Simulation summary

Q: What does Boltzmann equation in r2SCAN+U give for Mn3OF5 in C2/m?
A: The κ_C/(κ_P + κ_C) at T = 300 K (r2SCAN+U phonon BTE) is 13.61 % and the r2SCAN+U average phonon linewidth-to-frequency ratio at 300 K is 2.9 %.